1. Mn2AlO6(10-10) [P-31m], film thickness 8.1 Å: HSE06 total magnetic moment per atom 0.56 μ_B/atom
2. Zn4ReN5 [Cc]: HSE06 total magnetic moment per atom 0.00 μ_B/atom
3. Rb4Pa3PuS12 [Im-3m]: r²SCAN+rVV10 total magnetic moment per atom 0.00 μ_B/atom
4. CoNi3Se2S2 [Cmm2], 1 + 1 superlattice: HSE06 (remark: doubtful) total magnetic moment per atom 0.14 μ_B/atom
5. La14MgSn [P4/mmm]: r2SCAN total magnetic moment per atom 0.00 μ_B/atom
6. UIrSn(10-10) [P-62m], film thickness 6.3 Å: PBEsol total magnetic moment per atom 0.72 μ_B/atom
7. RbYbSiS4 [P212121]: r²SCAN+rVV10 total magnetic moment per atom 0.00 μ_B/atom
8. CuTa3O8 [P2_1/c]: r2SCAN total magnetic moment per atom 0.00 μ_B/atom
9. Cs2LiV3F12 [R-3]: r²SCAN+U total magnetic moment per atom 0.33 μ_B/atom
10. W3Mn8Al [P3m1]: r2SCAN total magnetic moment per atom 0.00 μ_B/atom
11. FeMoAl [P-3m1]: r2SCAN (remark: not the ground state) total magnetic moment per atom 0.65 μ_B/atom
12. Pb4OSe3 [Pm-3m]: r²SCAN+rVV10 total magnetic moment per atom 0.00 μ_B/atom